{"compound": "TiMoSi2", "space_group": "Pmn2_1", "method": "DFT-PBEsol", "volume of the conventional unit cell (8 atoms) [Å³]": 113.6}
{"compound": "Ti7VF24", "space_group": "P-1", "method": "r2SCAN+U", "volume of the conventional unit cell [Å³]": 442.2, "number of atoms in the cell": 32}
{"compound": "Sr2NbO3N", "space_group": "I4mm", "method": "r2SCANh", "volume of the conventional unit cell [Å³]": 206.5, "number of formula units Z": 2}
{"compound": "Li2ZrS3", "space_group": "C2/c", "method": "DFT-PBE", "volume of the conventional unit cell (24 atoms) [Å³]": 429.8, "volume per atom [Å³]": 17.91}
{"compound": "Pd2AgBi", "space_group": "Fm-3m", "method": "r2SCAN+rVV10", "volume of the conventional unit cell [Å³]": 285.9, "number of atoms in the cell": 16}
{"compound": "Nb3W2Mo", "space_group": "P2/m", "method": "hybrid DFT (HSE06)", "volume of the conventional unit cell (6 atoms) [Å³]": 99.55}
{"compound": "yuanjiangite (AuSn)", "method": "DFT (r2SCAN)", "volume of the conventional unit cell [Å³]": 92.00, "number of formula units Z": 2}
{"compound": "Ge5Sn3", "space_group": "P-4m2", "method": "PET-OMat-S (machine-learned potential)", "volume of the conventional unit cell (8 atoms) [Å³]": 228.3}
{"compound": "FeRh4Ge3", "space_group": "P4/mmm", "method": "DFT (r2SCAN)", "volume of the conventional unit cell (8 atoms) [Å³]": 111.2}
{"compound": "Gd2Ni3B6", "space_group": "Cmmm", "method": "DFT (r2SCAN)", "volume of the conventional unit cell [Å³]": 234.3, "number of atoms in the cell": 22}
{"compound": "Ca4PbBi2O2", "space_group": "Pmm2", "method": "DFT-PBEsol", "volume of the conventional unit cell (9 atoms) [Å³]": 219.6}
{"compound": "D022-TiGa3", "method": "r2SCAN+rVV10", "volume of the conventional unit cell (Z = 2) [Å³]": 122.2}
{"compound": "Zr2Se", "space_group": "P6_3/mmc", "method": "LAK", "volume of the conventional unit cell (Z = 2) [Å³]": 136.8}
{"compound": "LiBa2CuAs2", "space_group": "P-6m2", "method": "PET-OMAD-S (machine-learned potential)", "volume of the conventional unit cell [Å³]": 151.3, "number of formula units Z": 1}
{"compound": "AsSCl", "space_group": "P3m1", "method": "r2SCAN+D3(BJ)", "volume of the conventional unit cell (Z = 1) [Å³]": 66.86}
{"compound": "Ta2Nb2C3", "space_group": "R3m", "method": "PET-OMAD-S (machine-learned potential)", "volume of the conventional unit cell (hexagonal axes) [Å³]": 255.5, "number of formula units Z": 3}
{"compound": "YScSi", "space_group": "I4/mmm", "method": "PET-OMat-S (machine-learned potential)", "volume of the conventional unit cell [Å³]": 273.8, "number of formula units Z": 4}
{"compound": "CsSnSb", "space_group": "C2/m", "method": "PET-MAD-S 1.6 (machine-learned potential)", "volume of the conventional unit cell [Å³]": 511.5, "number of formula units Z": 4}
{"compound": "Mg3Zn2O5", "space_group": "C2/m", "method": "PET-OMAD-S (machine-learned potential)", "volume of the conventional unit cell [Å³]": 190.2, "number of atoms in the cell": 20}
{"compound": "BeCdSn2Sb2As2", "space_group": "Fmm2", "method": "DFT (r2SCAN)", "volume of the conventional unit cell (Z = 4) [Å³]": 898.9, "volume per atom [Å³]": 28.09}
{"compound": "inverse spinel CuFe2O4", "space_group": "Imma", "method": "DFT (r2SCAN)", "volume of the conventional unit cell [Å³]": 292.9, "number of formula units Z": 4}
{"compound": "MnPtAl2", "space_group": "I4/mmm", "method": "DFT (r2SCAN)", "volume of the conventional unit cell (8 atoms) [Å³]": 112.6, "volume per atom [Å³]": 14.08}
{"compound": "LaCuCl4", "space_group": "I41/a", "method": "r2SCAN+rVV10", "volume of the conventional unit cell (24 atoms) [Å³]": 570.7}
{"compound": "PbCu2O2", "space_group": "C2/c", "method": "DFT-PBE", "volume of the conventional unit cell [Å³]": 315.4, "number of formula units Z": 4}
{"compound": "Hf9W4As", "space_group": "P6_3/mmc", "method": "DFT (r2SCAN)", "volume of the conventional unit cell (28 atoms) [Å³]": 566.4}
{"compound": "Cs24Cr7MoO28", "space_group": "P1", "method": "r2SCAN+U", "volume of the conventional unit cell [Å³]": 1417, "number of formula units Z": 1, "volume per atom [Å³]": 23.61}
{"compound": "Bi2Mn2Se5", "space_group": "P-3m1", "method": "DFT (r2SCAN)", "volume of the conventional unit cell (Z = 1) [Å³]": 231.0}
{"compound": "FeRu5Sn6", "space_group": "C2/m", "method": "DFT-PBEsol", "volume of the conventional unit cell (Z = 2) [Å³]": 457.8}
{"compound": "Hf2TiO6", "space_group": "C2/m", "method": "DFT (r2SCAN)", "volume of the conventional unit cell (Z = 2) [Å³]": 243.9}
{"compound": "CaZn3Pt4O12", "space_group": "Im-3", "method": "DFT (r2SCAN)", "volume of the conventional unit cell [Å³]": 432.8, "number of formula units Z": 2, "volume per atom [Å³]": 10.82}
{"compound": "Rh2CdLi3", "space_group": "Cmmm", "method": "DFT (r2SCAN)", "volume of the conventional unit cell [Å³]": 173.5, "number of formula units Z": 2}
{"compound": "C32H28Br2N8O2", "space_group": "P-1", "method": "r2SCAN+rVV10", "volume of the conventional unit cell [Å³]": 755.3, "number of atoms in the cell": 72}